First-principles data

formula, symmetry, functional, result
TlInNpCl6, "P42nm, No. 102", r2SCAN+U, saturation magnetisation μ_0M_s 0.11 T
FeIn2AlO6, "R3, No. 146", r2SCAN+U, specific isochoric heat capacity cv at T = 298 K 0.460 kJ/(kg K)